Calculated properties

Calculations on ReV2S2Se4 (P3m1) with r2SCAN+rVV10 (remark: another spin order may be lower) yield a total magnetic moment of 2.40 μB/formula unit. Calculations on LuCuO<sub>3</sub> (Pnma) with r2SCAN+U+rVV10 yield a total magnetic moment of 0.00 μB/formula unit. With r2SCAN, we obtain for niobium triselenide (NbSe<sub>3</sub>) (P2<sub>1</sub>/m) a total magnetic moment of 0.00 μB/formula unit. Calculations on Be2PO2F5 (C2) with PBE yield a total magnetic moment of 0.00 μB/formula unit.